Task: estimate the r2SCAN result for La8Sb4AsS3 in C2/m, monoclinic.
Answer: density 5.922 g/cm³, mean distance to the nearest neighbour 3.105 Å, lattice constant a 15.35 Å, lattice constant b 8.897 Å, lattice constant c 8.876 Å and β of the conventional cell 125.0 °

Task: estimate the r2SCAN result for ZnAl2SiO6 in C2/c (at 600 K).
Answer: lattice thermal conductivity 2.7 W/(m K), isotopically pure lattice thermal conductivity 2.7 W/(m K), lattice thermal conductivity in 100 nm grains 2.4 W/(m K), lattice thermal diffusivity 1.1 mm²/s, isochoric heat capacity 2.48 MJ/(m³ K) and heat capacity weighted anharmonic linewidth percent of frequency 4.5

Task: estimate the r2SCAN result for Zn2YBaGe2 in P-3m1, trigonal.
Answer: electrons per atom (filled shells, Ba 5p) 6.0, band centre from the Fermi level (filled shells, Ba 5p) -13.96 eV, electrons per atom (filled shells, Y 4d) 2.2, band centre from the Fermi level (filled shells, Y 4d) -2.55 eV, electrons per atom (filled shells, Zn 3d) 9.9 and band centre from the Fermi level (filled shells, Zn 3d) -7.74 eV

Task: estimate the HSE06 result for FeRu3Al4 in P4/mmm (on the lattice of FeNi3Al4).
Answer: computed band gap 0.0 eV

Task: estimate the r2SCAN with HSE06 band edges result for a Zr-for-Y substitution in M'-yttrium orthotantalate (at the chemical potential limit most favorable to the defect).
Answer: formation energy with Fermi level in mid gap -1.09 eV

Task: estimate the r2SCAN+rVV10 result for CsAgZrS3 in P21/m.
Answer: formation energy -1.4 eV per atom

Task: estimate the r2SCAN+rVV10 result for C4H6FO6Tb in C2/m.
Answer: electrons per atom (filled shells, O 2p) 4.7, band centre from the valence band top (filled shells, O 2p) -2.93 eV, electrons per atom (filled shells, F 2p) 5.6 and band centre from the valence band top (filled shells, F 2p) -2.62 eV

Q: What does r2SCAN with HSE06 band edges give for a Li-for-Zn substitution in ZnDy2S4 in Pnma, orthorhombic (remark: further charges may be stable; 4f levels left out)?
A: The transition level above valence band (0/-1) is 0.40 eV and the transition level below conduction band (0/-1) is 2.92 eV.